Computed values

1. C₂₆H₁₀F₄S₄ in P2₁/c, no. 14, under 2 GPa pressure: RS-DDH calculated E_g^dir 3.319 eV
2. C11H17NO9Zn in P1: r²SCAN+rVV10 bulk elastic modulus 21 GPa
3. Mg₄IrCu in I422, no. 97, under 2.5 GPa pressure: vdW-DF3-opt2 N(E) within ~0.2 eV of E_F 0.230 states/eV per atom
4. Mg₃SnTe₄ in P2/c, no. 13: r²SCAN+rVV10 average on-site IFC (Mg) 42 N/m, average on-site IFC (Sn) 59 N/m, average on-site IFC (Te) 66 N/m